First-principles data

| Crystal | Space group | Theory | Result | expt. |
|---|---|---|---|---|
| Mg4AgIn5 | P4/mmm | r2SCAN meta-GGA | distance to the convex hull 24 meV/atom; E_coh 2.28 eV/atom; electronic DOS g(E_F) 0.33 per eV per atom; unrenormalized Sommerfeld coefficient γ_0 7.8 mJ/(mol K²); density 5.84 g/cm^3 | - |
| Sc3MgRu | Pmma | r2SCAN meta-GGA | distance to the convex hull 68 meV/atom; E_coh 4.29 eV/atom; electronic DOS g(E_F) 0.65 per eV per atom; unrenormalized Sommerfeld coefficient γ_0 7.60 mJ/(mol K²); density 4.03 g/cm^3 | - |
| Ag4InAl2 | P3m1 | r2SCAN meta-GGA | distance to the convex hull 63 meV/atom; E_coh 3.00 eV/atom; electronic DOS g(E_F) 0.27 per eV per atom; unrenormalized Sommerfeld coefficient γ_0 4.41 mJ/(mol K²); density 8.04 g/cm^3 | - |
| BaCa2LaPt | P4/mmm | r2SCAN meta-GGA | distance to the convex hull 34 meV/atom; E_coh 3.67 eV/atom; electronic DOS g(E_F) 0.73 per eV per atom; unrenormalized Sommerfeld coefficient γ_0 8.60 mJ/(mol K²); density 4.70 g/cm^3; ΔE_f with SOC -0.487 eV/atom | - |
| SrMg2SnGe | I4mm | r2SCAN meta-GGA | distance to the convex hull 23 meV/atom; E_coh 2.98 eV/atom; electronic DOS g(E_F) 0.24 per eV per atom; unrenormalized Sommerfeld coefficient γ_0 2.90 mJ/(mol K²); density 4.23 g/cm^3; ΔE_f with SOC -0.507 eV/atom | - |
| MoPdPt | Pmmn | r2SCAN meta-GGA | distance to the convex hull 14 meV/atom; E_coh 5.38 eV/atom; electronic DOS g(E_F) 0.66 per eV per atom; unrenormalized Sommerfeld coefficient γ_0 4.68 mJ/(mol K²); density 14.7 g/cm^3; ΔE_f with SOC -0.236 eV/atom | - |
| LaY | R3m | r2SCAN meta-GGA | distance to the convex hull 2 meV/atom; E_coh 4.02 eV/atom; electronic DOS g(E_F) 0.90 per eV per atom; unrenormalized Sommerfeld coefficient γ_0 4.26 mJ/(mol K²); density 5.29 g/cm^3 | - |
| Rb2CoMnS4 | Fddd | r2SCAN+rVV10 | distance to the convex hull 12 meV/atom; E_coh 3.82 eV/atom; electronic DOS g(E_F) 0.14 per eV per atom; unrenormalized Sommerfeld coefficient γ_0 2.56 mJ/(mol K²); density 3.35 g/cm^3 | - |
| Co3GaN | Pm-3m | r2SCAN meta-GGA | distance to the convex hull 180 meV/atom; E_coh 4.44 eV/atom; electronic DOS g(E_F) 0.34 per eV per atom; unrenormalized Sommerfeld coefficient γ_0 3.95 mJ/(mol K²); density 8.39 g/cm^3 | - |
| MoFe3 | Fm-3m | r2SCAN meta-GGA | distance to the convex hull 118 meV/atom; E_coh 4.79 eV/atom; electronic DOS g(E_F) 0.59 per eV per atom; unrenormalized Sommerfeld coefficient γ_0 5.56 mJ/(mol K²); density 8.69 g/cm^3 | - |
| Ti2NbAs2 | P4/mbm | r2SCAN meta-GGA | distance to the convex hull 83 meV/atom; E_coh 5.14 eV/atom; electronic DOS g(E_F) 0.58 per eV per atom; unrenormalized Sommerfeld coefficient γ_0 6.80 mJ/(mol K²); density 6.91 g/cm^3 | - |
| Nb3V3Rh2 | R32 | r2SCAN meta-GGA | distance to the convex hull 43 meV/atom; E_coh 5.82 eV/atom; electronic DOS g(E_F) 0.57 per eV per atom; unrenormalized Sommerfeld coefficient γ_0 10.80 mJ/(mol K²); density 8.67 g/cm^3 | - |
| cubic Laves phase CaAl2 | - | r2SCAN meta-GGA | distance to the convex hull 0.0 meV/atom; E_coh 3.45 eV/atom; electronic DOS g(E_F) 0.41 per eV per atom; unrenormalized Sommerfeld coefficient γ_0 2.88 mJ/(mol K²); density 2.46 g/cm^3 | density 2.405 g/cm³ (X-ray density) |
| Lu5Si3B | P6_3/mcm | r2SCAN meta-GGA | distance to the convex hull 157 meV/atom; E_coh 5.27 eV/atom; electronic DOS g(E_F) 0.67 per eV per atom; unrenormalized Sommerfeld coefficient γ_0 14.31 mJ/(mol K²); density 8.85 g/cm^3 | - |
| Sr2NiCu3 | Fmmm | r2SCAN meta-GGA | distance to the convex hull 70 meV/atom; E_coh 3.31 eV/atom; electronic DOS g(E_F) 0.42 per eV per atom; unrenormalized Sommerfeld coefficient γ_0 5.88 mJ/(mol K²); density 5.49 g/cm^3 | - |
| Cr5Rh | Cmmm | r2SCAN meta-GGA | distance to the convex hull 54 meV/atom; E_coh 3.81 eV/atom; electronic DOS g(E_F) 0.57 per eV per atom; unrenormalized Sommerfeld coefficient γ_0 8.04 mJ/(mol K²); density 7.51 g/cm^3 | - |
| Ni8Rh2Ge | C2/m | r2SCAN meta-GGA | distance to the convex hull 74 meV/atom; E_coh 4.78 eV/atom; electronic DOS g(E_F) 1.03 per eV per atom; unrenormalized Sommerfeld coefficient γ_0 26.6 mJ/(mol K²); density 9.89 g/cm^3 | - |
| La2Ce3PuN6 | C2/m | r2SCAN meta-GGA | distance to the convex hull 16 meV/atom; E_coh 5.93 eV/atom; electronic DOS g(E_F) 0.63 per eV per atom; unrenormalized Sommerfeld coefficient γ_0 17.6 mJ/(mol K²); density 8.44 g/cm^3; ΔE_f with SOC -1.618 eV/atom | - |
| Tl3MnSn2Se6 | C2/m | r2SCAN+rVV10 | distance to the convex hull 16 meV/atom; E_coh 3.35 eV/atom; electronic DOS g(E_F) 0.24 per eV per atom; unrenormalized Sommerfeld coefficient γ_0 6.7 mJ/(mol K²); density 7.31 g/cm^3; ΔE_f with SOC -0.511 eV/atom | - |
| CaZn2Ga6 | P4/mmm | r2SCAN meta-GGA | distance to the convex hull 157 meV/atom; E_coh 2.54 eV/atom; electronic DOS g(E_F) 0.42 per eV per atom; unrenormalized Sommerfeld coefficient γ_0 9.00 mJ/(mol K²); density 5.90 g/cm^3 | - |
| ThRu3B2 | P6/mmm | r2SCAN meta-GGA | distance to the convex hull 18 meV/atom; E_coh 6.75 eV/atom; electronic DOS g(E_F) 0.64 per eV per atom; unrenormalized Sommerfeld coefficient γ_0 9.12 mJ/(mol K²); density 11.42 g/cm^3; ΔE_f with SOC -0.551 eV/atom | - |
| Pd4Pt3Au | C2/m | r2SCAN meta-GGA | distance to the convex hull 32 meV/atom; E_coh 4.63 eV/atom; electronic DOS g(E_F) 1.39 per eV per atom; unrenormalized Sommerfeld coefficient γ_0 26.16 mJ/(mol K²); density 16.32 g/cm^3; ΔE_f with SOC -0.038 eV/atom | - |
| GdSnO | P4/nmm | r2SCAN meta-GGA | distance to the convex hull 0.0 meV/atom; E_coh 5.68 eV/atom; electronic DOS g(E_F) 0.19 per eV per atom; unrenormalized Sommerfeld coefficient γ_0 1.32 mJ/(mol K²); density 7.74 g/cm^3; ΔE_f with SOC -2.307 eV/atom | - |
| LaMoGe3 | P6_3/mmc | r2SCAN meta-GGA | distance to the convex hull 10 meV/atom; E_coh 4.75 eV/atom; electronic DOS g(E_F) 0.32 per eV per atom; unrenormalized Sommerfeld coefficient γ_0 3.75 mJ/(mol K²); density 7.57 g/cm^3 | - |